Calculated properties

Sr2NiH2O2 (I4/mmm) was studied in r2SCAN meta-GGA, where its unit cell volume equals 168.6 Å³ and its number of formula units Z equals 2.